Simulation summary

According to vdW-DF3-opt2, Nb3Te4S2 in C2/m has a theoretical density of 6.53 g/cm^3, a formation energy with respect to competing phases of 47 meV/atom and a density of states at the Fermi energy of 0.31 per eV per atom.